Computed values

rev-vdW-DF2 gives TiBi (space group P4/nmm, tetragonal) a cell volume V of 97.04 Å³ and a number of atoms in the cell of 4.

GGA-PBE gives MgSiN2 (space group P-6m2, hexagonal) a volume of the conventional unit cell of 53.95 Å³ and a number of atoms in the cell of 4.

r2SCAN+U gives NaNiF4 (space group P312, trigonal) a conventional cell volume (18 atoms) of 224.3 Å³.

r²SCAN gives perovskite KZnF3 a volume of the unit cell (5 atoms) of 66.44 Å³ and a volume per atom of 13.29 Å³.

r²SCAN predicts that NaAu (space group P63/mmc, hexagonal) has a unit cell volume of 254.9 Å³ and a number of atoms in the cell of 12.

SevenNet-l3i5 (machine-learned potential) gives ordered InP0.5As0.5 (space group R3m, rhombohedral) a conventional cell volume (hexagonal axes, 12 atoms) of 336.4 Å³.

MACE-MPA-0 (machine-learned potential) gives LaYMn2Ru2P4 (space group C222, orthorhombic) a volume of the unit cell (20 atoms) of 314.6 Å³.

r²SCAN gives Ta4Cu3AgAl4 (space group P2/m) a cell volume V (12 atoms) of 177.6 Å³.

r²SCAN gives RuIr (space group P4/mmm, tetragonal) a cell volume of 27.78 Å³ and a number of formula units Z of 1.

r2SCAN+SOC gives YPo (space group Fm-3m) a unit cell volume of 254.3 Å³ and a number of atoms in the cell of 8.

r²SCAN gives Ba6CdNi2W3O18 (space group P-3m1) a cell volume (Z = 1) of 408.9 Å³.

SevenNet-0 (machine-learned potential) gives Hf2NO (space group R-3m) a cell volume V (hexagonal axes, Z = 3) of 138.3 Å³.

HSE predicts that Zr2AuCu (space group Cmmm, orthorhombic) has a unit cell volume (8 atoms) of 149.0 Å³.

r²SCAN gives Sr3La2Co4FeO15 (space group R3m, rhombohedral) a volume of the unit cell (hexagonal axes, Z = 3) of 831.0 Å³.

r²SCAN predicts that Y2PTe (space group R-3m, rhombohedral) has a unit cell volume (hexagonal axes) of 311.4 Å³, a number of atoms in the cell of 12 and a volume per atom of 25.95 Å³.

PBE0 gives MgNi3C (space group Pm-3m) a unit cell volume (Z = 1) of 53.75 Å³.

GGA-PBEsol predicts that Fe3RuSi4 (space group Im-3m, cubic) has a cell volume (16 atoms) of 173.7 Å³.

GGA-PBE gives ferroelectric orthorhombic HfO2 a volume of the unit cell of 136.8 Å³ and a number of atoms in the cell of 12.

r²SCAN predicts that NiTe (space group Cmcm, orthorhombic) has a unit cell volume (Z = 4) of 156.0 Å³.

r2SCAN+rVV10 predicts that defect pyrochlore PbRuO3 has a unit cell volume of 1075 Å³ and a number of formula units Z of 16.

r²SCAN predicts that La4PtAg3 (space group Pmm2, orthorhombic) has a unit cell volume (Z = 1) of 223.0 Å³.

r2SCAN+rVV10 predicts that Ru2Re(NH3)10Cl10 (space group C2/m) has a cell volume of 1154 Å³, a number of atoms in the cell of 106 and a volume per atom of 10.89 Å³.

rev-vdW-DF2 gives ZnSn2Cl6 (space group R3, rhombohedral) a volume of the unit cell (hexagonal axes, 27 atoms) of 711.7 Å³.

GGA-PBEsol predicts that PtAu3Pd3Al (space group C2/c) has a cell volume V of 490.7 Å³ and a number of atoms in the cell of 32.

GGA-PBEsol gives YSc2Al (space group P4mm) a cell volume V (Z = 1) of 93.34 Å³ and a volume per atom of 23.33 Å³.

GGA-PBEsol gives HZnOF (space group Pmn21, orthorhombic) a volume of the conventional unit cell of 71.89 Å³, a number of atoms in the cell of 8 and a volume per atom of 8.986 Å³.

r²SCAN predicts that Na2TaNbO6 (space group R3, rhombohedral) has a volume of the unit cell (hexagonal axes) of 356.4 Å³, a number of formula units Z of 3 and a volume per atom of 11.88 Å³.

r²SCAN gives Mn4GaGe3 (space group R3, rhombohedral) a cell volume V (hexagonal axes, 24 atoms) of 332.2 Å³ and a volume per atom of 13.84 Å³.

r²SCAN gives orthorhombic MnNiGe a unit-cell volume (Z = 4) of 158.4 Å³ and a volume per atom of 13.20 Å³.

r²SCAN gives LiNbB4 (space group P6/mmm, hexagonal) a unit cell volume of 55.80 Å³ and a number of formula units Z of 1.

SevenNet-l3i5 (machine-learned potential) predicts that WCoNi2Si8 (space group P2/m, monoclinic) has a volume of the unit cell (12 atoms) of 167.1 Å³.

PET-MAD-S 1.6 (machine-learned potential) gives ZrAuGa2 (space group P4/mmm, tetragonal) a cell volume of 69.69 Å³ and a number of formula units Z of 1.